formula; symmetry; system; functional; result
tetragonal barium tungstate; -; at 600 K; DFT-r2SCAN; "phonon thermal conductivity along the a axis 1.4 W m⁻¹ K⁻¹; LTC along the b-axis 1.4 W m⁻¹ K⁻¹; lattice thermal conductivity κl in the c direction 1.3 W m⁻¹ K⁻¹"
Pt-Pd-In compound PtPd2In3; P4/mmm; -; PET-MAD-S 1.6 (machine-learned potential); lowest optical phonon frequency at Γ (imaginary shown as negative) 57.43 1/cm
YbZn2; Imma; -; DFT-r2SCAN; "rigidity modulus 29.5 GPa; Young's modulus 76.1 GPa; ν 0.29; mass per unit volume 8.58 g/cc; hydrostatic bulk modulus 59.6 GPa; universal anisotropy index A^U 0.38"
P4O7 (tetraphosphorus heptoxide); P21/c; -; r2SCAN+rVV10; "hole mass 3° off [10−1] 1.7 mₑ; hole effective mass along the b axis 2.3 mₑ; hole mass 25° off the bc-plane normal 7.2 mₑ"